We ran r2SCAN on AgPaF<sub>6</sub> (silver protactinium fluoride) (R-3m, rhombohedral) and found that its mass density is 5.96 g cm⁻³, its energy above the convex hull of competing phases is 66 meV per atom and its cohesive energy is 5.07 eV atom⁻¹.

When K<sub>3</sub>BP<sub>2</sub> (C2/c, monoclinic) is calculated with r2SCAN+rVV10, the mass density is 1.85 g cm⁻³ and the cohesive energy is 3.18 eV atom⁻¹. Experiment gives K3BP2 (monoclinic) a density of 1.802 g/cm³ (single crystal, X-ray density).

We ran r2SCAN on MgPdF4 (I4/mcm) and found that its mass density is 5.08 g cm⁻³, its energy above the convex hull of competing phases is 140 meV per atom and its cohesive energy is 4.04 eV atom⁻¹.

We ran r2SCAN on Ta11Mo2Ni6 (Cmmm) and found that its mass density is 14.41 g cm⁻³, its cohesive energy is 6.83 eV atom⁻¹ and its DOS at E<sub>F</sub> is 1.04 per eV per atom.

We ran PBE on Rb<sub>2</sub>PtTe<sub>2</sub> (rubidium platinum telluride) (Immm, orthorhombic) and found that its mass density is 5.67 g cm⁻³, its energy above the convex hull of competing phases is -35 meV per atom and its cohesive energy is 3.19 eV atom⁻¹.

We ran r2SCAN on BaPtBi intermetallic (P6<sub>3</sub>/mmc, hexagonal) and found that its mass density is 9.55 g cm⁻³, its energy above the convex hull of competing phases is -8 meV per atom, its cohesive energy is 4.22 eV atom⁻¹ and its DOS at E<sub>F</sub> is 0.72 per eV per atom.

When Ti<sub>8</sub>Co<sub>16</sub>Ga<sub>3</sub>Ge<sub>4</sub>C<sub>2</sub> (R-3m, rhombohedral) is calculated with r2SCAN, the mass density is 7.85 g cm⁻³, the energy above the convex hull of competing phases is 123 meV per atom, the cohesive energy is 4.99 eV atom⁻¹ and the DOS at E<sub>F</sub> is 0.26 per eV per atom.

We ran r2SCAN on Li<sub>2</sub>PdAu<sub>2</sub> intermetallic (R-3m, rhombohedral) and found that its mass density is 11.23 g cm⁻³, its energy above the convex hull of competing phases is 114 meV per atom, its cohesive energy is 3.17 eV atom⁻¹ and its DOS at E<sub>F</sub> is 0.24 per eV per atom.

We ran PBEsol on Li<sub>5</sub>Mg<sub>3</sub> intermetallic (Cmmm, orthorhombic) and found that its mass density is 1.121 g cm⁻³, its avg. NN distance r<sub>NN</sub> is 2.935 Å, its a-axis length is 6.823 Å, its b is 9.693 Å, its c is 4.821 Å and its average distance between Mg and its 12 nearest neighbours is 3.104 Å.

When TbAsS (Cmce, orthorhombic) is calculated with r2SCAN, the mass density is 7.04 g cm⁻³, the energy above the convex hull of competing phases is 6 meV per atom and the DOS at E<sub>F</sub> is 0.00 per eV per atom.

We ran PBE on RuVO4 (Cmmm) and found that its mass density is 5.85 g cm⁻³, its energy above the convex hull of competing phases is 67 meV per atom, its cohesive energy is 5.77 eV atom⁻¹ and its DOS at E<sub>F</sub> is 0.62 per eV per atom.

We ran r2SCAN+U on cubic double perovskite Sr<sub>2</sub>CoSbO<sub>6</sub> (non-spin-polarized) and found that its mass density is 6.37 g cm⁻³.